Computed values

| formula | symmetry | case | expt. | theory | result |
|---|---|---|---|---|---|
| CuFe<sub>2</sub>Ge<sub>2</sub>N<sub>5</sub> | C2 | - | - | r2SCAN meta-GGA | mass density 5.80 g/cm³; energy relative to the most stable decomposition products 56 meV per atom; E<sub>coh</sub> per atom 4.57 eV/atom |
| SrFe<sub>2</sub>N<sub>3</sub> | Cmc2<sub>1</sub> | - | - | r2SCAN meta-GGA | mass density 5.12 g/cm³; E<sub>coh</sub> per atom 4.66 eV/atom; DOS at the Fermi level 0.449 per eV per atom |
| CaZnO2 | I41/amd | - | - | r2SCAN meta-GGA | mass density 4.795 g/cm³; nearest-neighbor distance averaged over all atoms 2.080 Å; unit cell dimension a 4.690 Å; c-axis length 8.657 Å; average distance from the Ca site to its 6 nearest neighbors 2.345 Å |
| YThN<sub>2</sub> | I4<sub>1</sub>/amd | - | - | r2SCAN meta-GGA | mass density 9.02 g/cm³; energy relative to the most stable decomposition products 20 meV per atom; E<sub>coh</sub> per atom 6.73 eV/atom; DOS at the Fermi level 0.27 per eV per atom |
| beta-mercury(II) sulfide | F-43m | - | density 7.7 g/cm³ (metacinnabar (α', cubic)), a = 5.852 Å (β) | DFT (PBEsol) | mass density 7.582 g/cm³; nearest-neighbor distance averaged over all atoms 2.548 Å; unit cell dimension a 5.885 Å; average distance from the Hg site to its 4 nearest neighbors 2.548 Å |
| K2BaMgPt | P4/nmm | - | - | r2SCAN meta-GGA | mass density 3.09 g/cm³; energy relative to the most stable decomposition products 24 meV per atom; E<sub>coh</sub> per atom 2.65 eV/atom; DOS at the Fermi level 0.53 per eV per atom |
| Ni<sub>2</sub>PdGe | I4/mcm | - | - | r2SCAN meta-GGA | mass density 9.87 g/cm³; E<sub>coh</sub> per atom 4.55 eV/atom; DOS at the Fermi level 0.253 per eV per atom |
| Cs<sub>6</sub>EuTe<sub>4</sub> | P-43m | - | - | DFT (PBE) | mass density 3.43 g/cm³; energy relative to the most stable decomposition products 78 meV per atom; E<sub>coh</sub> per atom 2.53 eV/atom |
| NaPt<sub>3</sub>B | P6/mmm | - | - | r2SCAN meta-GGA | mass density 13.91 g/cm³; energy relative to the most stable decomposition products -70 meV per atom; E<sub>coh</sub> per atom 5.37 eV/atom; DOS at the Fermi level 0.27 per eV per atom |
| La8LuIr | Cmcm | - | - | r2SCAN meta-GGA | mass density 7.03 g/cm³; E<sub>coh</sub> per atom 4.46 eV/atom |
| Ca3Al4Si2 | P-62m | - | - | r2SCAN meta-GGA | mass density 2.25 g/cm³; energy relative to the most stable decomposition products 27 meV per atom; E<sub>coh</sub> per atom 3.72 eV/atom; DOS at the Fermi level 0.33 per eV per atom |
| Ca<sub>2</sub>CoFeO<sub>6</sub> | P2<sub>1</sub>/c | - | - | r2SCAN+U | mass density 4.55 g/cm³; energy relative to the most stable decomposition products 53 meV per atom; DOS at the Fermi level 0.01 per eV per atom |
| Nb<sub>6</sub>RhAu | Pm-3 | - | - | DFT (PBE) | mass density 10.13 g/cm³; energy relative to the most stable decomposition products -2 meV per atom; E<sub>coh</sub> per atom 6.54 eV/atom; DOS at the Fermi level 0.94 per eV per atom |
| Hg7As6O18 | R32 | - | - | r2SCAN meta-GGA | mass density 7.46 g/cm³; energy relative to the most stable decomposition products 19 meV per atom; E<sub>coh</sub> per atom 3.31 eV/atom |
| ZrNiH3 | Cmcm | - | - | r2SCAN meta-GGA | mass density 6.45 g/cm³; energy relative to the most stable decomposition products -99 meV per atom; E<sub>coh</sub> per atom 3.95 eV/atom; DOS at the Fermi level 0.25 per eV per atom |
| La<sub>2</sub>NiAlI | P-6m2 | - | - | r2SCAN meta-GGA | mass density 5.71 g/cm³; E<sub>coh</sub> per atom 4.37 eV/atom |
| CsAuS | Cmcm | non-spin-polarized | - | r2SCAN meta-GGA | mass density 5.89 g/cm³; E<sub>coh</sub> per atom 3.27 eV/atom |
| YNiPb | Pnma | - | - | r2SCAN meta-GGA | mass density 9.31 g/cm³; energy relative to the most stable decomposition products -4 meV per atom; E<sub>coh</sub> per atom 4.37 eV/atom; DOS at the Fermi level 0.49 per eV per atom |
| Ti2SnS5 | C2/m | - | - | r2SCAN+rVV10 | mass density 3.57 g/cm³; energy relative to the most stable decomposition products 43 meV per atom; E<sub>coh</sub> per atom 4.81 eV/atom |
| ThCl<sub>2</sub>F<sub>2</sub> | P2<sub>1</sub>/m | - | - | r2SCAN+rVV10 | mass density 5.77 g/cm³; E<sub>coh</sub> per atom 5.67 eV/atom |
| ZrTa<sub>2</sub>B<sub>7</sub> | C2/m | - | - | r2SCAN meta-GGA | mass density 9.06 g/cm³; energy relative to the most stable decomposition products 31 meV per atom; E<sub>coh</sub> per atom 7.27 eV/atom; DOS at the Fermi level 0.11 per eV per atom |
| Sc<sub>2</sub>InYN<sub>4</sub> | Cmmm | - | - | r2SCAN meta-GGA | mass density 5.755 g/cm³; nearest-neighbor distance averaged over all atoms 2.315 Å; unit cell dimension a 6.519 Å; b-axis lattice constant 9.379 Å; c-axis length 3.300 Å; average distance from the Y site to its 6 nearest neighbors 2.334 Å |
| Hg<sub>3</sub>Te<sub>2</sub>At<sub>2</sub> | R-3m | - | - | r2SCAN+rVV10 | mass density 8.08 g/cm³; energy relative to the most stable decomposition products 45 meV per atom |
| TlAuS | Pnma | - | - | r2SCAN+rVV10 | mass density 9.50 g/cm³; E<sub>coh</sub> per atom 3.36 eV/atom |